1. YBiTe3 in R3m, scheme: MBD-FI, parts: layers: HSE06 without dispersion (on r2SCAN+D4's structures) E_exf (HSE06, no dispersion) 5.2 meV Å⁻²